[PET-MAD (a learned potential that was trained on r²SCAN), at its own relaxed structure and not DFT's] CdCl2 (R-3m, #166): E_f = -1.4 eV per atom [observed: formation enthalpy = -389 kJ/mol, or -1.34 eV/atom (C19, 298 K)]
[r2SCAN] VAlO4 (P-1, #2): max. phonon frequency = 1083 cm^-1, highest zone-centre LO frequency = 1083 cm^-1, ⟨ω_ph⟩ = 458 cm^-1, Θ_D from the first moment of the phonon DOS = 879 K, width of the largest phonon bandgap = 23 cm^-1, vibrational zero-point energy = 85.2 meV/atom
[HSE06] PbFe2Ca3O9 (P-3m1, #164): net magnetic moment μ = 0.4 μB/atom
[r2SCAN] NbScCa2O6 (C2/m, #12): nearest-neighbour Nb–O distance = 1.99 Å, nearest-neighbour Sc–O distance = 2.08 Å, nearest-neighbour Ca–O distance = 2.32 Å
[r2SCAN] ZnRh4Ca2Sb3 (P-4m2, #115): electric field gradient (EFG) V_zz at calcium nuclei = 0.88 ×10²¹ V/m², calcium electric field gradient (EFG) asymmetry parameter = 0.06, Ca quadrupolar coupling constant C_Q (absolute value) = 0.867 MHz, maximum calcium nuclear quadrupole resonance (NQR) frequency = 0.186 MHz, electric field gradient (EFG) V_zz at zinc nuclei = 1.09 ×10²¹ V/m², zinc electric field gradient (EFG) asymmetry parameter = 0.00
[r2SCAN] CrV7 (I4/mmm, #139): electric field gradient (EFG) V_zz at chromium nuclei = 0.00 ×10²¹ V/m²
[r²SCAN+D3(BJ)] Ta2PtSe6 (C2/m, #12), atomically thin sheet, 1 layer: cleaving energy = 0.4 J m⁻²
[HSE06] TaBi2NaO6 (R3, #146), R3 order with 50% unlike pairs: ρ_calc = 8.316 g/cm3, mean distance to the closest neighbouring atom = 2.092 Å, lattice parameter a = 5.807 Å, lattice constant c = 29.45 Å
[r2SCAN] Cu3Ag4F10 (I4/mmm, #139): stiffness coefficient c11 = 116 GPa, stiffness coefficient c12 = 69.8 GPa, stiffness coefficient c13 = 74.8 GPa, stiffness coefficient c33 = 134 GPa, stiffness coefficient c44 = 6.6 GPa, stiffness coefficient c66 = 18.3 GPa
[r2SCAN] Pt2Mn (I41/amd, #141), (114) surface: surface formation energy = 1.9 J m⁻²
[r2SCAN] beta-V2Cu3O8, at 600 K: phonon thermal conductivity = 3.0 W m⁻¹ K⁻¹, phonon thermal conductivity of the isotopically pure crystal = 3.0 W m⁻¹ K⁻¹, κ_ph with boundary scattering for 100 nm grains = 2.4 W m⁻¹ K⁻¹, lattice thermal diffusivity = 0.90 mm²/s, constant-volume heat capacity = 3.30 MJ/(m³ K), heat-capacity-weighted anharmonic linewidth-to-frequency ratio in percent = 4.7
[r2SCAN] Ba3Lu2UO9 (P-3m1): E_f = -3.5 eV per atom
[r2SCAN] Zn6PtNi (Fmmm, #69): DOS(E_F) = 0.30 per eV per atom
[HSE06] C7H7NO6Sr (P-1): theoretical band-gap energy = 4.8 eV
[r2SCAN] AlGa2Mo12Si (Pmmm, #47): CIELAB lightness L* = 81, CIELAB red-green coordinate a* = -1, CIELAB yellow-blue coordinate b* = 2, C* value in CIELAB color space = 2
[r2SCAN] ZrRhSi (P-62m): CIELAB lightness L* = 77, CIELAB red-green coordinate a* = 0.00, CIELAB yellow-blue coordinate b* = 2, C* value in CIELAB color space = 2
[r2SCAN] h-BN (P63/mmc, #194), carbon–hydrogen complex (C_B–H_i): binding energy E_b for (C_B–H_i)•• formed from C_B• + H_i• (> 0 is attractive) = -0.80 eV, binding energy E_b for (C_B–H_i)× formed from C_B• + H_i′ (> 0 is attractive) = 2.52 eV
[r²SCAN+rVV10] Cs2AsGeH (P21/m, #11): electron band mass = 0.24 m₀
[r2SCAN] AuCs2Br (Fm-3m, #225): cell volume per atom = 40 Å^3/atom
[r2SCAN] AgTi5 (Cmmm, #65): net magnetic moment μ = 0.0 μB/atom
[HSE06] Mo2WSe2S4 (P3m1, #156): electronic contribution to the dielectric constant = 11.0, refractive index (RI) = 3.31, double refraction = 1.488, reflectance R (hν < E_g) = 0.287, α_e = 32.2 Å³ per formula unit
[HSE12+SOC] HgYCsF6 (P312, #149): theoretical band-gap energy = 5.9 eV
[r²SCAN+rVV10 with HSE06 band edges] tetragonal CdSnP2 (100) deposited on tetragonal AlGaAs2 (001) [zincblende (100)], lattice match 4 (remark: not checked against measurements): valence band discontinuity ΔE_v (positive if higher in CdSnP2) = -0.17 eV, conduction band discontinuity ΔE_c (positive if higher in CdSnP2) = -0.72 eV
[r2SCAN] Zn7Ir22Nb7 (C2/m, #12): E_f = -0.5 eV per atom
[r2SCAN] Ti3CPN (P-3m1, #164): mean Bader effective charge Q_B of Ti = 1.68 e, mean Bader effective charge Q_B of C = -1.90 e, mean Bader effective charge Q_B of P = -1.31 e, mean Bader effective charge Q_B of N = -1.84 e
[r2SCAN] PdCu2Au3In3 (P-62m): spectral extent of optical hyperbolicity = 0.00 eV, average imaginary part of the interband relative permittivity (800–2500 nm) = 47
[HSE06] AlFeNa2O4 (P2/m, #10): theoretical lowest direct bandgap = 3.08 eV
[r²SCAN+rVV10] B3 AlSb (110) covered by fcc Ni (110): minimum atom–atom distance between film and substrate = 2.41 Å, dipole-induced potential shift at the interface = -0.17 eV
[r²SCAN+rVV10] GaYTe3 (Ama2, #40): convex hull distance ΔE_hull = 55 meV/atom, atomisation energy per atom = 3.96 eV per atom, ρ_calc = 5.04 g/cm3, formation energy with SOC = -0.971 eV per atom
[r2SCAN] Sc4RhPt2 (R-3m): N(E_F) including spin-orbit coupling = 0.37 per eV per atom, cohesive energy per atom with spin-orbit coupling (SOC) = 5.65 eV per atom
[r²SCAN+rVV10] ZnCs2Po2 (Ibam, #72): cell volume per atom = 45 Å^3/atom
[r2SCAN] NbWPd6 (Pmm2): ω_p = 3.68 eV, square root of the mean-square Fermi velocity = 3.66 ×10⁵ m/s, λ × ρ_0 = 14.9 ×10⁻¹⁶ Ω m², smallest principal plasma frequency = 2.77 eV, maximum plasma energy ħω_p = 4.86 eV, ρ × λ (best axis) = 8.44 ×10⁻¹⁶ Ω m²